Ca$_{2}$LaTaO$_{6}$ [#12] / r2SCAN (remark: without LO-TO splitting) / highest-frequency Γ mode without LO–TO splitting 774 cm⁻¹